Calculated properties

G0W0@r²SCAN predicts that bismuthinite (Bi$_2$S$_3$) (on the r2SCAN+rVV10 structure) has a theoretical least direct gap of 2.06 eV. Measurements on Bi2S3 (Pnma) find a smallest direct gap of 1.7 eV (electrodeposited film).
r²SCAN with HSE06 band edges gives Tb substituting for Sr (Tb$_\text{Sr}$) in B$_6$Ba$_6$O$_{18}$SrZr [No. 148] (in the growth that favours it most) (remark: further charges may be stable) a formation energy with Fermi level in mid gap of -1.07 eV.
r²SCAN+SOC gives GeHgTe [No. 156] (remark: The undoped crystal's own electrons and holes change the coefficient by 10 μV/K or more up to 10²¹ per cm³ at 300 K, up to 10²¹ at 600 K and up to 10²¹ at 900 K, and the second set's often at heavier doping and lower temperature too. Those values, of which some even have their sign reversed, hang on the overlap, and on giving electrons and holes the same relaxation time. r2SCAN can close a real gap. HSE06 gives these bands no gap) a undoped Seebeck coefficient (300 K) of -6 μV/K, a undoped Seebeck coefficient (600 K) of -11 μV/K and a undoped Seebeck coefficient (900 K) of -15 μV/K.
HSE06 hybrid DFT predicts that the Mg self-interstitial (Mg$_\text{i}$) in ordered Mg$_{0.75}$Hg$_{0.25}$S [No. 31] (remark: further charges may be stable) has a transition level above valence band (+2/0) of 2.13 eV and a transition level below conduction band (+2/0) of 1.09 eV.
r2SCAN meta-GGA predicts that Gd$_2$O$_5$Ti [No. 62] has a thermal pressure at 300 K (a) of 2.9 MPa/K, a thermal pressure at 300 K (b) of 3.7 MPa/K and a thermal pressure at 300 K (c) of 2.7 MPa/K.
GGA-PBEsol predicts that Cu4PdU [F-43m, #216] has a theoretical smallest direct gap of 0.262 eV.
r2SCAN meta-GGA predicts that NiCu4Au3 [I4/mmm] has an interband ε2 (3 eV) of 8.3 and an interband ε2 (5 eV) of 5.1.
r2SCAN meta-GGA predicts that Al$_2$CaZn$_{10}$ [No. 69] has a reflectance (450 nm) of 76 %, a reflectance (550 nm) of 76 %, a reflectance (633 nm) of 75 % and a reflectance (650 nm) of 74 %.
r²SCAN+rVV10 gives HfTa$_2$Te$_6$ [No. 12] a magnetisation of 0.029 T and a spin polarisation at Fermi level of -2 %.
r²SCAN+rVV10 gives AuSb$_4$Y$_2$ [No. 115] a wavelength (dip in reflectance) of 480 nm and a reflectance (dip in reflectance) of 45 %.
r2SCAN meta-GGA predicts that GaLaNi [No. 14] has a colour CIELAB (L*) of 77, a colour CIELAB (a*) of 0.00, a colour CIELAB (b*) of 0.00 and a colour CIELAB (C*) of 0.00.
r²SCAN+rVV10 gives Pb$_5$Te$_7$ [No. 12] a net moment of 0.00 μB per atom.